DFT results

According to r2SCAN, beta-HfNi₃ has an electronic DOS at the Fermi energy of 0.24 per eV per atom.